Simulation summary

With vdW-DF2, we obtain for cubic zirconium nitride a heat of formation of -1.7 eV per atom. Experimentally, it has a formation enthalpy of -365.3 kJ/mol (fcc metal lattice, 298 K). Calculations on C₂₄H₂₀N₂O₁₀Pb₂ (P-1) with r2SCAN+rVV10 yield an effective mass of electrons at an angle of 26° to [11−1] of 1.6 m₀, an effective mass of electrons at an angle of 20° to [1−1−1] of 2.1 m₀ and an effective mass of electrons at an angle of 18° to [101] of 4.4 m₀. With r2SCAN shifted to the HSE06 gap, we obtain for Cl1 N2 Sr2 (C2/c) a threshold energy for direct absorption of 10 per micrometer of 1.27 eV and a limiting efficiency of a 0.5-micrometre-thick solar cell based on the direct absorption spectrum of 25.7 %. Calculations on Ag1 Al3 Ni1 Pt1 Zr3 (P-62m) with GGA-PBEsol yield an average DOS within approximately ±0.4 eV of the Fermi level of 0.550 states/eV per atom and a total-energy difference E − E(ordered P-6) of -1.549 meV/atom. With r2SCAN+rVV10, we obtain for C4H16Cl4CuN6 (C2/c) an electron DOS mass m_de of 14 m₀, a 300 K effective density of conduction-band states N_C of 1.4e+21 per cm³, an energy separation to the next conduction band of the same spin of 3.79 eV, a m_h* of 7.8 m₀, a hole DOS mass m_dh of 7.1 m₀ and an effective density of states in the valence band at 300 K of 4.7e+20 per cm³. Calculations on Pt2 Sc1 Sn2 V1 (Pmn2₁) with HSE06 yield a calculated VBM–CBM gap of 0.2 eV. With r²SCAN, we obtain for La1 O20 Zr9 (P1) an average volume per atom of 12 Å^3/atom. With r²SCAN, we obtain for B2 F1 O4 Sb1 (P3₂) a second-order elastic constant C11 of 137 GPa, a second-order elastic constant C12 of 33.3 GPa, a second-order elastic constant C13 of 41.7 GPa, a second-order elastic constant C33 of 217 GPa, a second-order elastic constant C44 of 51.8 GPa and a second-order elastic constant C14 of -3.3 GPa. With HISS, we obtain for C₄H₁₀Cl₂N₁₀Zn (C2/c) a calculated E_g (direct) of 6.359 eV. With r2SCAN+rVV10, we obtain for Ba2HgBi2 (Cmc21) an imaginary part of the interband dielectric function at 3 eV of 13 and an imaginary part of the interband dielectric function at 5 eV of 6.0. Calculations on Ni6 Si1 Zr2 (C2/m) with r²SCAN yield a compression modulus of 199 GPa. Calculations on C1 Hf2 N1 (P4/mmm) with r²SCAN yield a compression modulus of 266 GPa.